Task: estimate the PBEsol+U result for cubic BaFeO3.
Answer: conventional cell volume 61.19 Å³ and number of formula units Z 1

Q: What does LDA give for AlGaAs2 in Cm?
A: The unit cell volume is 536.3 Å³ and the number of atoms in the cell is 24.

Task: estimate the r2SCAN result for RhGa2Al in Cmcm.
Answer: unit cell volume 241.9 Å³ and number of atoms in the cell 16

Q: What does SevenNet-l3i5 (machine-learned potential) give for NiO (nickelous oxide) in No. 225 (remark: not the ground state)?
A: The unit cell volume is 75.33 Å³, the number of atoms in the cell is 8 and the volume per atom is 9.417 Å³.